Compound, Space group, Case, Functional, Remark, Result, lab value
I6InSeTl, I-4, -, r2SCAN meta-GGA, -, electron band mass 0.58 m_e, -
Ca2BiGaO6, P21/c, "Si on Ga's site, in equilibrium with the phases into which the crystal would decompose", r2SCAN with HSE06 band edges, further charges may be stable, ΔH_f (E_F = E_VBM + E_g/2) 1.16 eV, -
Hg2NbF6, P-31m, "(10-10) surface, 4.3 Å film", r2SCAN meta-GGA, -, avg. NN distance r_NN 2.093 angstrom; film thickness (nucleus to nucleus) 2.741 angstrom; min. internuclear distance 1.907 angstrom, -
AlTh, Cmcm, -, r2SCAN meta-GGA, -, modulus of rigidity 41.4 GPa; Young's modulus (Y) 105 GPa; transverse contraction ratio 0.27; mass per unit volume 7.96 g/cm^3; modulus of hydrostatic compression 74.3 GPa; Ranganathan–Ostoja-Starzewski anisotropy index 0.91, density 8.111 g/cm³ (X-ray density)
Ag2NbSbO6, R3, -, r2SCAN meta-GGA, -, mean atomic volume 14 Å^3/atom, -
Ba2CaSeO6, Fm-3m, "(111) surface, ending in half a plane of Ca over Ba", r2SCAN meta-GGA, -, out-of-plane displacement of outer calcium atoms (positive away from the slab centre) -0.25 angstrom, -
Al2BiSb, I-42d, "native antimony interstitial (Sb_i), at the defect's most favorable μ limit", r2SCAN+rVV10 with HSE06 band edges, further charges may be stable, "defect formation energy ΔH_D,q (q = -1, E_F = E_V) 3.96 eV", -
ZnTe (zinc telluride), P63mc, -, r2SCAN and r2SCAN+rVV10, signs depend on the cell's orientation, Pockels coefficient r33 -4.12 pm/V; Pockels coefficient r13 1.97 pm/V; Pockels coefficient r51 1.94 pm/V, -